Simulation summary

hcp Cu by EAM (force field) => volume of the unit cell 23.80 Å³, number of atoms in the cell 2, volume per atom 11.90 Å³
hexagonal MgAgIn in #187 by r2SCAN => unit cell volume (Z = 1) 62.43 Å³
PdInSn in P63mc by PBEsol => unit cell volume 131.1 Å³, number of atoms in the cell 6
orthorhombic Cd5STe4 in #44 by MACE-MPA-0 (machine-learned potential) => unit cell volume 686.1 Å³, number of formula units Z 2
Bi2O2Te in I4/mmm by PW91 => volume of the unit cell 207.4 Å³, number of atoms in the cell 10
tetragonal Zn6S3Se2Te in #123 by PBE => cell volume V (Z = 1) 227.5 Å³
orthorhombic YMoB4 in #55 by r2SCAN => unit-cell volume 253.9 Å³, number of formula units Z 4, volume per atom 10.58 Å³
tetragonal Ag2InAsTe4 in #82 by SevenNet-0+D3(BJ) (machine-learned potential) => cell volume V 519.9 Å³, number of atoms in the cell 16
FeCuAsI in Cm by r2SCAN+rVV10 => volume of the conventional unit cell (Z = 2) 180.4 Å³
Bi2LaAlO6 in R3 by PBEsol => unit cell volume (hexagonal axes, Z = 3) 424.9 Å³
tetragonal IrMn in #123 by MACE-MPA-0 (machine-learned potential) => conventional cell volume 27.30 Å³, number of atoms in the cell 2, volume per atom 13.65 Å³
rhombohedral K2GeTeO6 in #146 by r2SCANh => unit cell volume (hexagonal axes) 423.0 Å³, number of atoms in the cell 30
orthorhombic ordered Zr0.5Ti0.5Si in #65 by PBEsol => cell volume V (8 atoms) 126.6 Å³
orthorhombic ordered NiGe0.5Si0.5 in #25 by LDA => unit-cell volume (4 atoms) 46.69 Å³
trigonal Ga2O3 in #164 by CHGNet 0.3.0 (machine-learned potential) (remark: doubtful: it relaxed to a cell whose proportions differ from the given one's by over 8%) => unit cell volume (Z = 1) 63.84 Å³
tetragonal NaW2O6 in #107 by r2SCAN+U => cell volume V 483.5 Å³, number of formula units Z 4, volume per atom 13.43 Å³
Ag2CdGeS4 in I-42m by PET-MAD-S 1.6+D3(BJ) (machine-learned potential) => cell volume 361.5 Å³, number of formula units Z 2
cubic ordered Sr0.5Ca0.5Hf0.5Zr0.5O3 in #216 by PBEsol => volume of the conventional unit cell 550.7 Å³, number of atoms in the cell 40, volume per atom 13.77 Å³
trigonal Sr3Bi2 in #164 by PET-MAD-S 1.6 (machine-learned potential) => unit cell volume (Z = 1) 205.8 Å³
SrZn2Al3 in P6/mmm by r2SCAN => conventional cell volume 117.6 Å³, number of formula units Z 1
monoclinic Li3AcAsP in #12 by HISS => unit cell volume (24 atoms) 471.4 Å³
tetragonal ordered Sc0.5Ga0.5N in #123 by SevenNet-l3i5 (machine-learned potential) => conventional cell volume 43.39 Å³, number of atoms in the cell 4
perovskite KMgF3 in Pm-3m by PET-MAD-S 1.6+D3(BJ) (machine-learned potential) => volume of the conventional unit cell 62.01 Å³, number of formula units Z 1
La3MgS4 in Pm-3m by r2SCAN+rVV10 => cell volume 195.2 Å³, number of formula units Z 1